DFT results

r2SCAN meta-GGA gives CrB-type tantalum monoboride a unit cell volume of 90.06 Å³ and a number of formula units Z of 4.

r2SCAN meta-GGA gives gadolinium monosilicide (Pnma, no. 62) a unit cell volume of 178.4 Å³ and a number of atoms in the cell of 8.

r2SCAN meta-GGA gives pyrite-type titania (Pa-3, no. 205) a unit cell volume (12 atoms) of 114.6 Å³.

rev-vdW-DF2 predicts that 2H-copper scandium oxide has a unit cell volume of 103.2 Å³ and a number of atoms in the cell of 8.

PET-OMAD-S (machine-learned potential) predicts that half-Heusler MgPtSb (F-43m) has a unit cell volume (Z = 4) of 247.1 Å³ and a volume per atom of 20.59 Å³.

PET-MAD-S 1.6 (machine-learned potential) predicts that CsK3Zn2Se4 (cesium potassium zinc selenide) (Cm, no. 8) has a unit cell volume of 623.9 Å³ and a number of atoms in the cell of 20.

PET-MAD-S 1.6 (machine-learned potential) predicts that MgZr2N3 (Pnma) has a unit cell volume (Z = 4) of 277.9 Å³.

r²SCAN+U gives Ni4V9O27 (P-1) a unit cell volume (80 atoms) of 867.2 Å³.

GFN1-xTB (tight binding) gives Ga3AlP2As2 (Cm, no. 8) a unit cell volume of 363.5 Å³ and a number of formula units Z of 2.

r²SCAN+rVV10 predicts that Ti2VMoTe5 (titanium vanadium molybdenum telluride) (C2/m, no. 12) has a unit cell volume (Z = 4) of 857.5 Å³.

r2SCAN meta-GGA gives potassium fluoride (Cmcm, no. 63) a unit cell volume (Z = 4) of 139.4 Å³.

r2SCAN meta-GGA predicts that Ac2Pt4Ge (P21/m) has a unit cell volume of 312.8 Å³ and a number of formula units Z of 2.

r2SCAN meta-GGA predicts that ScMnCoC2 (scandium manganese cobalt carbide) (I-4m2, no. 119) has a unit cell volume (Z = 2) of 102.9 Å³.

r2SCAN meta-GGA predicts that cubic rhenium(VI) oxide has a unit cell volume of 52.56 Å³ and a number of atoms in the cell of 4.

MS1 gives Ca2SeTe (R-3m, no. 166) a unit cell volume (hexagonal axes, 12 atoms) of 359.4 Å³ and a volume per atom of 29.95 Å³.

PBE+D3(BJ) gives WTaS2Se2 (P3m1, no. 156) a unit cell volume of 116.0 Å³ and a number of atoms in the cell of 6.